formula; theory; remark; formation energy [eV/atom]
Ta0.41Si0.36Y0.13Ti0.1O1.278N0.574 glass; r²SCAN; a learned potential made the glass; -2.406
amorphous Al59Si41 oxynitride with 24% N; r²SCAN; a learned potential made the glass; -2.526
amorphous Ge26Si6S37.4Se30.6; r2SCAN+D3; a learned potential made the glass; -0.281
Si0.57Y0.3Sc0.13O1.233N0.368 glass; r²SCAN; a learned potential made the glass; -2.812
(La2O3)0.296(SiO2)0.519(Al2O3)0.185 glass; r²SCAN; a learned potential made the glass; -3.329
(Al2O3)0.331(SiO2)0.529(La2O3)0.14 glass; r²SCAN; a learned potential made the glass; -3.180
amorphous Si62Y38 oxynitride with 7% N; r²SCAN; a learned potential made the glass; -3.111
(SiO2)0.681(MgO)0.255(Al2O3)0.064 glass; r²SCAN; a learned potential made the glass; -2.935
Al0.54Si0.46O1.603N0.084 glass; r²SCAN; a learned potential made the glass; -2.889